First-principles data

According to DFT-r2SCAN, Ca₂SnGeSe₄ (P2/m, No. 10) (biaxial ε∥ = -1.5%, (001) plane) has a strain energy of 3.237 meV/atom and a mean in-plane stress σ∥ (positive = tensile) of -1.358 GPa.
According to DFT-PBEsol, BaMgZrSe₄ (P4/nbm, No. 125) (biaxial ε∥ = +0.8%, (001) plane) has a strain energy of 0.642 meV/atom and a mean in-plane stress σ∥ (positive = tensile) of 0.409 GPa.
At the PET-OMAD-S (machine-learned potential) level, BaSr₃SeTe₃ (Amm2, No. 38) (biaxial ε∥ = -1%, (010) plane) shows a strain energy of 2.185 meV/atom and a mean in-plane stress σ∥ (positive = tensile) of -0.999 GPa.
According to DFT-PBEsol, AlP (P42/mnm) (+3% uniaxial strain along [001]) has a strain energy of 6.957 meV/atom and a uniaxial normal stress (compression negative) of 3.471 GPa.
At the Vashishta (force field) level, SiO2 (C2221) (+2.4% shear strain between [100] and [010]) shows a strain energy of 0.445 meV/atom and a shear stress of 0.435 GPa.
At the DFT-r2SCAN level, YCd₂SbO₆ (R3, No. 146) (+2.25% shear, axes [0001] and [112̄0]) shows a strain energy of 1.566 meV/atom and a shear stress of 1.697 GPa.
According to r²SCAN+D3(BJ), 2H beta-gallium selenide (+2% [112̄0] uniaxial strain, lateral dimensions fixed) has a strain energy of 2.882 meV/atom and a uniaxial normal stress (compression negative) of 1.955 GPa.
According to PET-MAD-S 1.6 (machine-learned potential), Nb₁₀Pb₇ (P3̄1m, No. 162) (biaxial ε∥ = -1.6%, (0001) plane) has a strain energy of 7.168 meV/atom and a mean in-plane stress σ∥ (positive = tensile) of -3.367 GPa.
According to GFN1-xTB (tight binding), W₈Hg (I4/mmm, No. 139) (+3.6% axial strain in the [001] direction) has a strain energy of 15.14 meV/atom and a uniaxial normal stress (compression negative) of 7.568 GPa.
At the DFT-PBEsol level, NdNiAl2 (Cmcm) (+2% uniaxial strain along [001], other dimensions held) (remark: doubtful: the cells may be in different spin or electronic states, so their differences needn't come from the stated change) shows a strain energy of -5.773 meV/atom.
At the PET-OMAD-S (machine-learned potential) level, infinite-layer SrCuO2 (P4/mmm) (+2.25% uniaxial strain along [100], other dimensions held) shows a strain energy of 4.913 meV/atom and a uniaxial normal stress (compression negative) of 5.226 GPa.
According to MACE-MPA-0 (machine-learned potential), Hf2CrN3 (Immm) (-1.5% biaxial strain in the (001) plane) has a strain energy of 5.881 meV/atom and a mean in-plane stress σ∥ (positive = tensile) of -5.931 GPa.